CrLaBaO4 (Cmc2_1) / r²SCAN+U / unit cell volume 397.0 Å³ / number of formula units Z 4
TaLaBa2O6 (R-3) / SevenNet-l3i5 (machine-learned potential) / unit cell volume (hexagonal axes) 497.9 Å³ / number of formula units Z 3
ZnNiV6 (Pm-3) / r2SCAN meta-GGA / unit cell volume (Z = 1) 103.9 Å³
Sr6N2BiAs (Fm-3m) / DFT (PBEsol) / unit cell volume (40 atoms) 1073 Å³ / volume per atom 26.82 Å³
C5H7N9 (Pc) / r²SCAN+rVV10 / unit cell volume 416.2 Å³ / number of formula units Z 2
TaSrRbO4 (P4/nmm) / r2SCAN meta-GGA / unit cell volume (Z = 2) 217.3 Å³
AlNa2F5 (Cmcm) / r2SCAN meta-GGA / unit cell volume (32 atoms) 432.0 Å³ / volume per atom 13.50 Å³
AlCoPt (C2/m) / r2SCAN meta-GGA (remark: doubtful) / unit cell volume (Z = 4) 159.2 Å³
Sn4Sr2Ba3O13 (P4/mmm) / r²SCAN+rVV10 / unit cell volume 626.1 Å³ / number of atoms in the cell 44
HgK2Br2Cl2 (C2/m) / r2SCAN meta-GGA / unit cell volume 444.0 Å³ / number of formula units Z 2
Ca2Sc4Bi3O2 (I4/mmm) / r2SCAN meta-GGA / unit cell volume (Z = 2) 488.6 Å³
Fe2HfBaSi2 (P4mm) / DFT-LDA / unit cell volume 114.4 Å³ / number of formula units Z 1 / volume per atom 19.06 Å³
4H-ZnSe / CHGNet 0.3.0 (machine-learned potential) / unit cell volume 189.5 Å³ / number of formula units Z 4
Ga2In3P4Sb (Cm) / HSE06 hybrid DFT / unit cell volume 502.5 Å³ / number of formula units Z 2
Al2BaS4 (Ama2) / r²SCAN+rVV10 / unit cell volume 704.5 Å³ / number of atoms in the cell 28
GaIn3Se4 (Cmmm) / DFT (PBEsol) / unit cell volume (16 atoms) 376.5 Å³